According to r2SCAN+rVV10, a monoclinic BiIn3Te(100) slab in #11 (In termination above Bi and, on the other side, In termination above Te) has an average surface energy of the two slab faces of 0.39 J/m² and a tensile surface stress averaged over both faces and all in-plane directions of 0.1 N/m.
At the r2SCAN level, a hexagonal AlPd2Y(10-10) slab in #194 (2 Al termination above YPd2 and, on the other side, YPd2 termination above YPd2) shows an average surface energy of the two slab faces of 1.55 J/m² and a tensile surface stress averaged over both faces and all in-plane directions of 0.7 N/m.
At the r2SCAN level, the (110) surface of Pr5Tl3 in I4/mcm (ending in Pr2Tl2 over 2 Pr and, on the other side, ending in 2 Pr over Tl) shows an average surface energy of the two slab faces of 0.98 J/m² and a tensile surface stress averaged over both faces and all in-plane directions of 0.5 N/m.
According to r2SCAN, a cubic FeMoV2(100) slab in #225 (MoFe termination above 2 V and, on the other side, 2 V termination above MoFe) has an average surface energy of the two slab faces of 2.93 J/m² and a tensile surface stress averaged over both faces and all in-plane directions of 1.4 N/m.
According to r2SCAN, a triclinic Ga2BaSiS6(01-2) slab in #1 (BaS3 (out of BaS6) termination above GaSi and, on the other side, 3 S (out of BaS6) termination above Ga) has an average surface energy of the two slab faces of 0.70 J/m² and a tensile surface stress averaged over both faces and all in-plane directions of 0.3 N/m.
At the r2SCAN level, a cubic NiTi2(111) slab in #227 (3 Ni termination above 3 Ti and, on the other side, 3 Ti termination above Ti) shows an average surface energy of the two slab faces of 2.25 J/m² and a tensile surface stress averaged over both faces and all in-plane directions of 1.2 N/m.
At the r2SCAN level, a cubic V2NbO7(111) slab in #205 (3 O termination above V and, on the other side, 3 O termination above 3 O and 3 V) shows an average surface energy of the two slab faces of 0.80 J/m² and a tensile surface stress averaged over both faces and all in-plane directions of 0.4 N/m.
According to r2SCAN, the (001) surface of Ca2MnPt3Ge4 in P-4m2 (ending in Ca over Ge and, on the other side, ending in Pt over 2 Ge) has an average surface energy of the two slab faces of 1.30 J/m² and a tensile surface stress averaged over both faces and all in-plane directions of 0.3 N/m.
According to r2SCAN, a hexagonal Al3Ga2Ba3(10-11) slab in #194 (half a plane of Al termination above Ba) has an average surface energy of the two slab faces of 0.65 J/m² and a tensile surface stress averaged over both faces and all in-plane directions of 0.5 N/m.
At the r2SCAN level, the (001) surface of Ti3Mn2In in P4/mmm (ending in Ti over Mn and, on the other side, ending in In over Ti) shows an average surface energy of the two slab faces of 1.50 J/m² and a tensile surface stress averaged over both faces and all in-plane directions of 2.8 N/m.
At the r2SCAN level, a hexagonal Ga3Pd2La(10-11) slab in #191 (LaGa2 termination above Pd and, on the other side, Pd termination above Ga) shows an average surface energy of the two slab faces of 1.33 J/m² and a tensile surface stress averaged over both faces and all in-plane directions of 1.4 N/m.
According to r2SCAN, a cubic YLa3O6(110) slab in #206 (LaO3 termination above 2 La and, on the other side, LaO2 termination above Y2O2) has an average surface energy of the two slab faces of 0.96 J/m², a depth of empty surface states below the conduction band minimum of 0.27 eV and a tensile surface stress averaged over both faces and all in-plane directions of 0.2 N/m.